## InSb(110) on top of P(010)
r2SCAN+rVV10 results
work of separation: 0.27 J/m²
shortest distance across: 3.41 Å
interface dipole: -0.23 eV

## Ca₆VO₈ [I4/mmm, #139]
r2SCAN+U results
other spins edge below the valence band top: 1.77 eV
other spins edge above the conduction band bottom: 0.65 eV

## Na5Nd4Si4O16F [I-4], Cl on O's site, site 8g at 0.11 0.38 0.03, in the growth that favours it most
r2SCAN with HSE06 band edges results
formation energy with Fermi level in mid gap: 1.13 eV

## ZrCu₂P₂ [P3̄m1, #164]
DFT (r2SCAN) results
plasma frequency: 2.76 eV
rms Fermi velocity: 6.35 ×10⁵ m/s
resistivity times mean free path: 42.5 ×10⁻¹⁶ Ω m²
lowest plasma frequency: 2.50 eV
highest plasma frequency: 3.21 eV
resistivity times mean free path along best axis: 31.8 ×10⁻¹⁶ Ω m²

## CuGaAl₄ [I4₁/amd, #141]
DFT (r2SCAN) results
shear modulus: 41.8 GPa
Young's modulus: 108 GPa
Poisson ratio: 0.29
density: 3.92 g/cm³
hydrostatic bulk modulus: 87.3 GPa
universal anisotropy index: 0.39

## Ba₄FePu₃O₁₂ [P1̄, #2]
r2SCAN+U results
formation energy: -3.07 eV per atom

## face-centered cubic Pd
PET-OMat, Reuss's bound at 300 K, on a structure that the potential relaxed and DFT didn't results
bulk modulus: 150 GPa
experimental value: bulk modulus = 182 GPa (293 K)

## C₇H₆N₄Zn [C2/c, #15]
r2SCAN+rVV10 results
bulk modulus: 19 GPa

## Ga₃AlPAs₃ [Pmm2, #25], +1.5% [010] uniaxial strain, lateral dimensions fixed
DFT (PBEsol) results
remark: without LO-TO splitting
highest zone-center phonon frequency: 407 cm⁻¹

## MnP-type PtGe
DFT (r2SCAN) results
phonon energy below which half of the resistivity at 77 K lies: 9.1 meV

## scheelite-type SrMoO₄, Sr 3d5/2 core electrons
hybrid DFT (HSE06) results
binding energy from the valence band top: 128.99 eV

## Bi₂O₂Se [I4/mmm, #139], +4.5% shear deformation between [001] and [110]
AM05 results
lowest optical phonon at the zone centre (negative if imaginary): 48.61 cm⁻¹